DFT (r2SCAN) gives Al3FeZr [Pnma, no. 62] a formation energy of -0.34 eV per atom.
DFT (r2SCAN) predicts that calcium strontium orthosilicate [P2_1/m, no. 11] has a formation energy of -3.26 eV per atom.
DFT (LDA) predicts that NaTi2BiO6 [R3] has a formation energy of -2.69 eV per atom.
DFT (r2SCAN) predicts that ZnNb2C [P6_3/mmc, no. 194] has a formation energy of -0.43 eV per atom.